DFT results

According to r2SCAN with spin-orbit coupling, LiCu₃HfSe₄ (space group No. 215) has an energy separation between the valence-band maximum and the split-off band in r2SCAN of 0.032 eV, a r2SCAN spin splitting at the valence band maximum of 0.000 meV, a CB-edge spin splitting Δc from r2SCAN of 0.000 meV, a r2SCAN Rashba coefficient αR at the CBM of 0.00 eV Å and a valley splitting energy at the top of the valence band with the r2SCAN meta-GGA of 0.000 meV.

According to r2SCAN with spin-orbit coupling, beryllium arsenide (space group No. 122) has an energy separation between the valence-band maximum and the split-off band in r2SCAN of 0.329 eV, a r2SCAN spin splitting at the valence band maximum of 2 meV, a Rashba spin-orbit coupling strength at the top of the valence band in r2SCAN of 0.19 eV Å, a single-axis spin fraction at the valence band edge in r²SCAN of 50 % and an overall uniaxial spin fraction at the valence band maximum in r²SCAN of 50 %.